Compound & Symmetry & Functional & Volumetric mass density [g/cm³] & E_compound − E_competing phases [meV atom⁻¹] & Cohesive energy [eV per atom] & N(E_F) [per eV per atom] \\
\hline
RhCu2SrN3 & Pmm2, orthorhombic & DFT (r2SCAN) & 4.52 & 205 & 4.28 & 0.29 \\